DFT results

trigonal CdSbP (space group P3m1, no. 156)
functional: optB86b-vdW
total spin moment: 0.00 μB per formula unit

tetragonal Zn3P2
functional: DFT (r2SCAN)
total spin moment: 0.00 μB per formula unit